First-principles data

compound  space group  theory  V_zz(Ta) [×10²¹ V/m²]  absolute value of the nuclear quadrupole coupling constant of tantalum [MHz]  maximum tantalum nuclear quadrupole resonance (NQR) frequency [MHz]  V_zz(Co) [×10²¹ V/m²]  electric field gradient asymmetry η at the cobalt nucleus
TaCoRuPt  Pmmm  r²SCAN  -4.33  332  71.0  3.00  0.88